{"compound": "SiGa", "space_group": "P63mc", "method": "SevenNet-0 (machine-learned potential)", "remark": "doubtful: it relaxed to a cell whose proportions differ from the given one's by over 8%", "unit-cell volume (4 atoms) [Å³]": 90.06}
{"compound": "ScCuSi", "space_group": "Pnma", "method": "r²SCAN+rVV10", "cell volume (12 atoms) [Å³]": 184.9}
{"compound": "MgCd5S6", "space_group": "P31m", "method": "PET-OMat-S (machine-learned potential)", "unit cell volume (Z = 1) [Å³]": 307.6}
{"compound": "CaCoRuB2", "space_group": "I-4m2", "method": "r2SCAN meta-GGA", "unit cell volume [Å³]": 140.3, "number of formula units Z": 2}
{"compound": "Sr3Rh4", "space_group": "Immm", "method": "DFT (PBEsol)", "cell volume V (14 atoms) [Å³]": 347.3}
{"compound": "Hf2Se3", "space_group": "P21/m", "method": "DFT (PBEsol)", "cell volume (10 atoms) [Å³]": 220.2}
{"compound": "PbTi2HfO6", "space_group": "R32", "method": "SevenNet-0 (machine-learned potential)", "unit cell volume (hexagonal axes) [Å³]": 360.4, "number of formula units Z": 3, "volume per atom [Å³]": 12.01}
{"compound": "WC-type niobium mononitride", "space_group": "P-6m2", "method": "r2SCAN meta-GGA", "unit-cell volume (Z = 1) [Å³]": 21.72}
{"compound": "Y2Bi2SbCl", "space_group": "P3m1", "method": "PBE+D3(BJ)", "cell volume V [Å³]": 373.1, "number of formula units Z": 2}
{"compound": "Ca6Se3O2", "space_group": "C2/m", "method": "vdW-DF2", "volume of the unit cell (Z = 2) [Å³]": 529.4}
{"compound": "MgLaCuGa", "space_group": "F-43m", "method": "DFT (PBEsol)", "conventional cell volume (Z = 4) [Å³]": 330.8}
{"compound": "Sr2LiAl7", "space_group": "P-4m2", "method": "MACE-MPA-0 (machine-learned potential)", "unit cell volume (Z = 1) [Å³]": 221.9}
{"compound": "Mg5TiAl2", "space_group": "C222", "method": "HSE06 hybrid DFT", "conventional cell volume [Å³]": 319.3, "number of formula units Z": 2}
{"compound": "ordered Cs0.25Li0.75NbS3", "space_group": "Im-3", "method": "MACE-MPA-0 (machine-learned potential)", "unit cell volume (40 atoms) [Å³]": 826.4, "volume per atom [Å³]": 20.66}
{"compound": "ZrTiSe4", "space_group": "P2/m", "method": "PBE+D3(BJ)", "volume of the conventional unit cell [Å³]": 134.1, "number of formula units Z": 1}
{"compound": "B2NP", "space_group": "R3m", "method": "PET-OMAD-S (machine-learned potential)", "volume of the conventional unit cell (hexagonal axes) [Å³]": 104.1, "number of atoms in the cell": 12}